- Mn₄Co₃Ni (space group #139), (100) face, film thickness 6.0 Å: r2SCAN+rVV10 net spin moment 2.61 Bohr magnetons per atom
- LaCeAsO₂ (space group #107): r2SCAN shifted to the HSE06 gap+SOC computed absorption threshold measured from the band-gap energy 0.03 eV, direct absorption edge (α = 10 μm⁻¹) 0.73 eV, α_direct at λ = 589 nm 38 per μm, η_max of an ideal 0.5 μm thick solar cell (direct transitions only) 7.8 %
- NbSiO₄ (space group #141): a calculation of effective masses (r2SCAN on HSE06's structure, without spin-orbit coupling) magnitude of the exchange splitting of the conduction band edge 0.00 eV, energy of the next band above the CBM at the same k-point, relative to the CBM 0.00 eV, effective hole mass mh* along the direction of smallest mass 1.31 mₑ, highest hole effective mass in any crystal direction 3.47 mₑ, abs(Ev↑ − Ev↓) 0.00 eV
- ordered AlP₀.₂Sb₀.₈ (space group #82): HSE06 ΔHf -0.35 eV per atom
- Rb₂PtC₂ (space group #164), temperature: 600 K: r2SCAN median phonon group velocity (heat-carrying modes, minimum-κ direction) 1.0 km/s, κ-weighted median phonon lifetime for transport along the least conductive direction 4.4 ps
- Bi₃TeS₆ (space group #11): r2SCAN+rVV10 bulk elastic modulus 32 GPa
- RbTlMoO₄ (space group #11): r2SCAN average volume of rubidium atoms by Bader partitioning 26.4 Å³, average volume of thallium atoms by Bader partitioning 31.7 Å³, average volume of molybdenum atoms by Bader partitioning 11.2 Å³, average volume of oxygen atoms by Bader partitioning 18.2 Å³
- BaY2Se4 (space group Pnma): r2SCAN+rVV10 bulk elastic modulus 57 GPa
- Cu₃Sn (space group #194): r2SCAN+rVV10 crystal density 9.28 g/cm³, decomposition energy (negative if stable) 13 meV/atom, cohesive energy per atom 3.96 eV per atom, DOS at the Fermi level 0.24 per eV per atom [observed: Cu3Sn (phase not stated): density = 8.9 g/cm³ (298 K)]
- P63/m Nb3Se4(10-10) on Fm-3m LaBi(100): r2SCAN+rVV10 work of separation W_sep 1.14 J m⁻², shortest interatomic distance across the interface 3.11 Å, work function difference (Nb₃Se₄ minus LaBi) -0.33 eV
- Mo₂B contact to 3C-SiC(001): r2SCAN interfacial energy σ 2.54 J m⁻²
- Sc2SnS (space group R3m): r2SCAN Fermi-level DOS projected onto Sc 3d orbitals (per eV per Sc atom) 0.86, Fermi-level DOS projected onto Sn 5s orbitals (per eV per Sn atom) 0.018, Fermi-level DOS projected onto Sn 5p orbitals (per eV per Sn atom) 0.27, Fermi-level DOS projected onto S 3p orbitals (per eV per S atom) 0.031